Calculated properties

Fe2Sc2O7 [Fd-3m] by DFT-HSE06 → size of the largest magnetic moment inside any iron atomic sphere 3.61 Bohr magnetons
Ni8Sr2P [Amm2, No. 38] by DFT-r2SCAN → electronic DOS at the Fermi energy 0.65 per eV per atom
Zn2Pt3Y [P6/mmm, No. 191] by DFT-r2SCAN → mean Y Bader volume 16.0 Å³, mean Pt Bader volume 21.4 Å³, mean Zn Bader volume 11.8 Å³
CaGeF6 [P312, No. 149] by DFT-r2SCAN → average Ca Bader charge 1.73 e, average Ge Bader charge 2.82 e, average F Bader charge -0.76 e
Ca2MgTeO6 [P21/c] by DFT-PBEsol → atomic volume 11.7 Å³ per atom
MgCu4O3 [P-42c, No. 112] by DFT-r2SCAN → magnetic moment per atom 0.00 μ_B/atom
Hf3Ba4S10 [I4/mmm, No. 139] by r²SCAN+SOC (remark: The undoped crystal's own electrons and holes change the coefficient by 10 μV/K or more up to 10¹⁹ per cm³ at 900 K, and the second set's often at heavier doping and lower temperature too. Those values hang on the gap, and on giving electrons and holes the same relaxation time. r2SCAN usually makes a gap too narrow. HSE06 gives these bands a gap of 1.43 eV) → intrinsic σ/τ at 600 K 0.0012 ×10¹⁸ per Ω m s, intrinsic σ/τ at 900 K 0.044 ×10¹⁸ per Ω m s
Cu7Ge3 [C2/m, No. 12] by DFT-r2SCAN → bulk modulus B_0 134 GPa